First-principles data

crystal; space group; theory; remark; mixing enthalpy with respect to I4/mmm CaMg2Zn4 and I4/mmm CaIn2Zn4 [meV atom⁻¹]
Ca2MgIn3Zn8; P-4m2; DFT-PBEsol; doubtful: the cell and its end members may not have kept one structure; -19.04